Computed values

r2SCAN predicts that a (1 1 0)-oriented surface of wolframite-type magnesium molybdate (2 O termination above MgMo) has an offset of occupied surface levels above the VB edge of 0.62 eV and an isotropic surface stress f (tensile positive) of -0.6 N/m.
r2SCAN predicts that a (10-10)-oriented surface of aluminum iodate (P6$_3$, #173) (O termination above O, I and O) has an offset of occupied surface levels above the VB edge of 0.76 eV and an isotropic surface stress f (tensile positive) of 0.1 N/m.
r2SCAN gives a (1 0 0)-oriented surface of Ba$_3$B$_6$O$_{11}$F$_2$ (P2$_1$, #4) (O termination above 2 Ba) an offset of occupied surface levels above the VB edge of 0.27 eV and an isotropic surface stress f (tensile positive) of 0.0 N/m.
r2SCAN gives the (001) surface of ZnSn2O5 (Cmcm) (ending in half a plane of ZnO over O) an offset of occupied surface levels above the VB edge of 0.45 eV and an isotropic surface stress f (tensile positive) of -1.0 N/m.
r2SCAN predicts that a (01-12)-oriented surface of delafossite AgScO$_2$ (R-3m, #166) (O termination above AgSc) has an offset of occupied surface levels above the VB edge of 0.13 eV and an isotropic surface stress f (tensile positive) of 0.2 N/m.
r²SCAN+U predicts that the (111) surface of Y2MgMnO6 (C2/m) (ending in O over O and O) has an offset of occupied surface levels above the VB edge of 0.32 eV, a depth of empty surface states below the conduction band minimum of 0.95 eV and an isotropic surface stress f (tensile positive) of 1.4 N/m.
r2SCAN gives a (1 0 1)-oriented surface of Ca$_2$GeB$_2$O$_7$ (P-42$_1$m, #113) (O (out of BO$_3$) termination above Ca, BO$_2$ (out of BO$_3$) and GeO) an offset of occupied surface levels above the VB edge of 0.20 eV, a depth of empty surface states below the conduction band minimum of 0.75 eV and an isotropic surface stress f (tensile positive) of 0.6 N/m.
r2SCAN gives the (110) surface of Ca2V2O7 (P-1) (ending in 2 O over Ca) an offset of occupied surface levels above the VB edge of 0.52 eV and an isotropic surface stress f (tensile positive) of 0.3 N/m.
r2SCAN predicts that the (010) surface of BiInO3 (Pna21) (ending in O over O and O) has an offset of occupied surface levels above the VB edge of 0.28 eV, a depth of empty surface states below the conduction band minimum of 0.20 eV and an isotropic surface stress f (tensile positive) of 0.8 N/m.
r2SCAN gives the (20-1) surface of Ba2Mn2As2O (C2/m) (ending in As over Mn) an offset of occupied surface levels above the VB edge of 0.62 eV and an isotropic surface stress f (tensile positive) of 0.1 N/m.
r²SCAN+U predicts that a (0 1 0)-oriented surface of nickelpicromerite (K$_2$Ni(SO$_4$)$_2$·6H$_2$O) (O termination above H) has an offset of occupied surface levels above the VB edge of 0.25 eV, a depth of empty surface states below the conduction band minimum of 0.19 eV and an isotropic surface stress f (tensile positive) of 0.1 N/m.
r2SCAN predicts that the (10-1) surface of Ca5Al2Si3O14 (C2/c) (ending in Si over CaO) has an offset of occupied surface levels above the VB edge of 0.47 eV, a depth of empty surface states below the conduction band minimum of 0.75 eV and an isotropic surface stress f (tensile positive) of 0.3 N/m.
r2SCAN gives a (0 0 1)-oriented surface of SrCuF$_4$ (I4/mcm, #140) (a half layer of Cu termination above 2 F) an offset of occupied surface levels above the VB edge of 0.49 eV and an isotropic surface stress f (tensile positive) of -1.6 N/m.
r2SCAN gives a (0 0 1)-oriented surface of FeRuO$_4$ (P2$_1$/c, #14) (2 O termination above FeRu) an offset of occupied surface levels above the VB edge of 0.23 eV and an isotropic surface stress f (tensile positive) of 1.2 N/m.
r2SCAN predicts that a (10-10)-oriented surface of barium hexafluoroiridate(IV) (R-3, #148) (F termination above a half layer of F and F) has an offset of occupied surface levels above the VB edge of 0.28 eV and an isotropic surface stress f (tensile positive) of 0.5 N/m.
r²SCAN+U gives a (1 1 -1)-oriented surface of kosmochlor (NaCrSi$_2$O$_6$) (NaO termination above SiO) an offset of occupied surface levels above the VB edge of 0.96 eV, a depth of empty surface states below the conduction band minimum of 1.15 eV and an isotropic surface stress f (tensile positive) of 0.0 N/m.